Formula & Space group & Functional & Remark & Result \\
\hline
K2NaPaSe4 & P2/m & r²SCAN+rVV10 shifted to the HSE06 gap & - & principal refractive index at 589 nm (axis inclined 49° to c) 2.22; refractive index along the b axis at 589 nm 2.53; refractive index for 589 nm light polarised at an angle of 31° to the a-axis 2.56 \\
C$_{14}$H$_{24}$Cu$_2$O$_{18}$ & P-1 & r²SCAN+rVV10 shifted to the HSE06 gap & - & refractive index for 589 nm light polarised at an angle of 48° to the a-axis 1.55; refractive index at 589 nm in a direction 27° from the b axis 1.77; principal refractive index at 589 nm (axis inclined 43° to c) 1.81 \\
NiPt$_3$Si$_8$ & Pm-3m & WC & doubtful & real refractive index (589 nm) 3.565; 589 nm extinction coefficient 2.120 \\
Li$_2$CdUCl$_8$ & P2/m & r²SCAN+U shifted to the HSE06 gap & - & refractive index for 589 nm light polarised at an angle of 38° to the a-axis 1.78; refractive index along the b axis at 589 nm 1.82; principal refractive index at 589 nm (axis inclined 42° to c) 1.85 \\
MgMn3O7 & R-3 & r²SCAN+U shifted to the HSE06 gap & - & ordinary index n$_o$ at 589 nm (E ⊥ c) 2.50; refractive index n$_c$ at 589 nm 2.12 \\
SbI2F6 & P-1 & r²SCAN+rVV10 shifted to the HSE06 gap & - & refractive index for 589 nm light polarised at an angle of 44° to the a-axis 1.60; refractive index at 589 nm in a direction 43° from the b axis 2.38; principal refractive index at 589 nm (axis inclined 41° to c) 3.00 \\
C$_{18}$H$_{10}$N$_2$O$_2$S$_2$ & Cc & r²SCAN+rVV10 shifted to the HSE06 gap & - & principal refractive index at 589 nm (axis inclined 14° to c) 1.76; refractive index for 589 nm light polarised at an angle of 16° to the a-axis 2.47; refractive index along the b axis at 589 nm 2.99 \\
Na$_3$Sr$_2$F$_7$ & I4/mmm & r²SCAN shifted to the HSE06 gap & - & ordinary index n$_o$ at 589 nm (E ⊥ c) 1.35; refractive index n$_c$ at 589 nm 1.34 \\